With PBEsol, we obtain for hexagonal C2 Ga1 Si1 V4 (P-6m2, #187) a minimum optical phonon frequency ω_min at the Γ point (imaginary modes negative) of 113.4 cm⁻¹.
Calculations on orthorhombic Al1 B1 Mn1 (Cmmm, #65) with PBEsol yield a minimum optical phonon frequency ω_min at the Γ point (imaginary modes negative) of 123.7 cm⁻¹.
Calculations on tetragonal Al1 Mo1 Zn2 (P4/mmm, #123) (+3% shear, axes [100] and [001]) with PET-OMAD-S (machine-learned potential) yield a minimum optical phonon frequency ω_min at the Γ point (imaginary modes negative) of 167.8 cm⁻¹.
Calculations on Ba2V2Se2OF2 (I4/mmm) (-1.5% uniaxial strain along [100]) with SevenNet-0 (machine-learned potential) (remark: not the ground state) yield a minimum optical phonon frequency ω_min at the Γ point (imaginary modes negative) of -210.8 cm⁻¹.